We ran PBE on PdCo (space group P3m1) (remark: another spin order may be lower) and found that its total magnetic moment is 2.13 μB per formula unit.

When Ti5TaN6 (space group C2/m) is calculated with r²SCAN, the total magnetic moment is 0.00 μB per formula unit.

When MoReSe4 (space group P-6m2) is calculated with rVV10 (remark: another spin order may be lower), the total magnetic moment is 0.62 μB per formula unit.

When Cu2CoSiS4 (space group I-42m) is calculated with rMS-RPBEl (remark: not the ground state), the total magnetic moment is 3.00 μB per formula unit.

When Mg5Si2Te (space group P4/nmm) is calculated with r2SCAN+rVV10, the total magnetic moment is 0.00 μB per formula unit.

We ran r2SCAN+rVV10 on BiSiS3 (space group R-3) and found that its total magnetic moment is 0.00 μB per formula unit.

When TaRuP (space group F-43m) is calculated with r²SCAN, the total magnetic moment is 0.00 μB per formula unit.

When C4H12F3FeN2O4S (space group P-1) is calculated with r2SCAN+rVV10, the total magnetic moment is 0.00 μB per formula unit.

We ran r²SCAN on HfFeSi3 (space group P-6m2) and found that its total magnetic moment is 0.00 μB per formula unit.

We ran r²SCAN on ScCuSn (space group F-43m) and found that its total magnetic moment is 0.00 μB per formula unit.

We ran LDA on La4B6O15 (space group C2/c) and found that its total magnetic moment is 0.00 μB per formula unit.

We ran PBEsol on MnPdNi2 (space group P4/mmm) and found that its total magnetic moment is 4.72 μB per formula unit.

When C15 HfV2 (space group Fd-3m) is calculated with revTPSS, the total magnetic moment is 0.00 μB per formula unit.

We ran BLYP on ScWFe (space group Imma) and found that its total magnetic moment is 0.47 μB per formula unit.

We ran r²SCAN on BaFeAs2 (space group Imm2) and found that its total magnetic moment is 0.00 μB per formula unit.

We ran r2SCAN+rVV10 on Li3Ga4Se8 (space group P-4) (remark: the magnetic order is undecided) and found that its total magnetic moment is 0.95 μB per formula unit.

We ran PBEsol on CoPt (space group Pm-3m) (remark: another spin order may be lower) and found that its total magnetic moment is 2.26 μB per formula unit.

When Zn2HfTiN4 (space group Cc) is calculated with PBEsol, the total magnetic moment is 0.00 μB per formula unit.

We ran r²SCAN on HfCo2 (space group Fd-3m) (remark: doubtful) and found that its total magnetic moment is 1.98 μB per formula unit.

When Hf2Al3 (space group Fdd2) is calculated with PBEsol, the total magnetic moment is 0.00 μB per formula unit.

We ran r²SCAN on Na2TiO3 (space group C2/c) and found that its total magnetic moment is 0.00 μB per formula unit.

When LiPt2Cu (space group P-6m2) is calculated with r²SCAN, the total magnetic moment is 0.00 μB per formula unit.

We ran PBE on Cr3Mn3BP2 (space group P-62m) and found that its total magnetic moment is 5.85 μB per formula unit.

When Co4Pd5Ni4 (space group I4/m) is calculated with optPBE-vdW (remark: another spin order may be lower), the total magnetic moment is 11.43 μB per formula unit.